Q: What does r²SCAN give for Ba3CaSi2 in Ibam?
A: The unit cell volume is 899.3 Å³ and the number of atoms in the cell is 24.

Q: What does r²SCAN give for 2H-WSeS in P63mc?
A: The conventional cell volume (6 atoms) is 121.7 Å³ and the volume per atom is 20.28 Å³.

Q: What does r²SCAN give for rhombohedral LaLuCu₂O₆ in R32, rhombohedral?
A: The conventional cell volume (hexagonal axes, Z = 3) is 330.2 Å³.

Task: estimate the HSE result for monoclinic LaFeCo₂ in C2/m, monoclinic (remark: doubtful).
Answer: unit cell volume (8 atoms) 160.9 Å³ and volume per atom 20.11 Å³

Task: estimate the GGA-PBEsol result for triclinic Cs₃LuBrCl₅ in P1, triclinic.
Answer: unit cell volume (Z = 1) 375.0 Å³ and volume per atom 37.50 Å³

Q: What does DFT-LDA give for monoclinic Nb₄AsP₃ in C2, monoclinic?
A: The unit cell volume is 250.3 Å³ and the number of atoms in the cell is 16.

Q: What does GGA-PBE give for hexagonal NbHS₂ in P6₃/mmc, hexagonal?
A: The unit cell volume (Z = 2) is 143.4 Å³.

Q: What does r²SCAN give for tetragonal CsZn₄SnAs₂ in P4/mmm, tetragonal?
A: The unit cell volume (8 atoms) is 192.4 Å³.

Task: estimate the SevenNet-0 (machine-learned potential) result for cubic VMn₂Sn in Fm-3m, cubic.
Answer: volume of the unit cell 219.3 Å³, number of formula units Z 4 and volume per atom 13.71 Å³

Q: What does GGA-PBE give for cubic WO₃ in Pm-3m, cubic?
A: The unit cell volume (Z = 1) is 55.23 Å³.

Q: What does GGA-PBE give for Bi-II?
A: The cell volume is 136.2 Å³ and the number of atoms in the cell is 4.

Q: What does GGA-PBEsol give for cubic BN in F-43m, cubic?
A: The unit cell volume (8 atoms) is 46.94 Å³.

Task: estimate the r²SCAN result for trigonal YGaWO₆ in P312, trigonal.
Answer: unit-cell volume (Z = 1) 109.4 Å³

Q: What does r²SCAN+rVV10 give for ZnSnSbP in Cc?
A: The unit cell volume is 421.3 Å³ and the number of atoms in the cell is 16.

Q: What does r²SCAN give for tetragonal Zr₂Ge in I4/mcm, tetragonal?
A: The volume of the conventional unit cell is 240.5 Å³ and the number of formula units Z is 4.

Task: estimate the r²SCAN+rVV10 result for tetragonal La₆InGa in P4/mmm, tetragonal.
Answer: unit cell volume (8 atoms) 245.6 Å³

Task: estimate the PET-OMat-S (machine-learned potential) result for rock salt YSb in Fm-3m, cubic.
Answer: volume of the conventional unit cell 239.2 Å³, number of atoms in the cell 8 and volume per atom 29.91 Å³

Task: estimate the r²SCAN result for tetragonal BaSr₃Cl₄Br₄ in I4mm, tetragonal.
Answer: unit cell volume (24 atoms) 774.4 Å³

Q: What does r²SCAN give for orthorhombic ScSi in Pmmn, orthorhombic?
A: The unit-cell volume is 453.6 Å³ and the number of formula units Z is 12.

Q: What does r²SCAN+U give for hexagonal CsFe₂O₄ in P6₃22, hexagonal?
A: The volume of the unit cell (14 atoms) is 258.0 Å³.

Task: estimate the MS2 result for LiAlSi in F-43m.
Answer: volume of the unit cell (12 atoms) 206.0 Å³

Task: estimate the GGA-PBEsol result for tetragonal MnIr₄Ge₆ in I-42m, tetragonal (remark: not the ground state).
Answer: cell volume 374.8 Å³ and number of atoms in the cell 22

Q: What does HSE12s+SOC give for HfNbC2 in R3m?
A: The volume of the unit cell (hexagonal axes) is 143.7 Å³ and the number of formula units Z is 3.

Q: What does PET-OMat-S (machine-learned potential) give for orthorhombic Ti₃WCN in Imm2, orthorhombic?
A: The volume of the unit cell is 153.9 Å³ and the number of atoms in the cell is 12.